Task: estimate the r2SCAN result for Al$_{3}$CuRhCoHf$_{3}$ in #174.
Answer: 11 component of the elastic stiffness tensor in Voigt notation 261 GPa, 12 component of the elastic stiffness tensor in Voigt notation 87.2 GPa, 13 component of the elastic stiffness tensor in Voigt notation 122 GPa, 33 component of the elastic stiffness tensor in Voigt notation 204 GPa and 44 component of the elastic stiffness tensor in Voigt notation 116 GPa

Q: What does r2SCAN+rVV10 give for Pna21 ZnSiN2(010) on Fm-3m ZrO2(110)?
A: The work of separation per unit area is 2.05 J m⁻², the shortest film–substrate distance is 1.62 Å and the interfacial dipole is 2.38 eV.

Q: What does SevenNet-l3i5 (machine-learned potential) give for Ga$_{4}$PAsSb$_{2}$ in #160 (at 3 GPa)?
A: The average volume per atom is 24 Å^3/atom.

Task: estimate the r2SCAN result for bismuth vanadium oxide (Bi$_{4}$V$_{2}$O$_{11}$) in #14.
Answer: 11 component of the elastic stiffness tensor in Voigt notation 120 GPa, 12 component of the elastic stiffness tensor in Voigt notation 19.8 GPa, 13 component of the elastic stiffness tensor in Voigt notation 26.7 GPa, 22 component of the elastic stiffness tensor in Voigt notation 113 GPa, 23 component of the elastic stiffness tensor in Voigt notation 9.1 GPa and 33 component of the elastic stiffness tensor in Voigt notation 107 GPa

Q: What does r2SCAN give for intermetallic Y$_{3}$Pt in #62?
A: The avg. Bader charge (Y) is 1.02 e and the avg. Bader charge (Pt) is -3.06 e.

Q: What does LDA give for tantalum vanadium nitride (Ta$_{2}$V$_{4}$N$_{3}$) in #12?
A: The average volume per atom is 11 Å^3/atom.

Q: What does r2SCAN give for Ag2PbGeS4 in Ama2?
A: The frequency of the strongest IR mode is 375 cm⁻¹, the maximum IR mode intensity is 310 km/mol, the combined IR intensity of all vibrational modes is 2802 km/mol and the highest LO frequency of the IR-active modes is 401 cm⁻¹.

Q: What does r2SCAN+U shifted to the HSE06 gap give for AgNiF3 in Cmcm?
A: The long-wavelength limit of the optical refractive index n$_{∞}$ is 1.68, the optical permittivity ε$_{opt}$ is 2.82, the real refractive index (589 nm) is 1.70, the zero-frequency electronic birefringence Δn(0) is 0.039, the optical anisotropy Δn (589 nm) is 0.042 and the ν$_{d}$ is 49.